Simulation summary

Calculations on MnSn3O8 (space group Pmmm) with r2SCAN+rVV10 yield a conventional cell volume (48 atoms) of 542.9 Å³. With DFT (LDA), we obtain for ordered GeS₀.₂₅Se₀.₂₅Te₀.₅ (space group P1) a conventional cell volume (16 atoms) of 365.1 Å³.